First-principles data

Formula; Symmetry; Case; Functional; Remark; Result
chalcopyrite GaAgS2; I-42d; Cu_Ag center, 1-in-8 replacement; DFT-HSE06; doubtful: it includes the strain energy of another functional's geometry; substitution energy -0.15 eV
monoclinic Al3La2Si2; C2/m; -; DFT-r2SCAN; -; "states at the Fermi level per eV per atom of its element (La 5d) 0.58; states at the Fermi level per eV per atom of its element (La 4f) 0.082; states at the Fermi level per eV per atom of its element (Al 3p) 0.22; states at the Fermi level per eV per atom of its element (Si 3p) 0.22"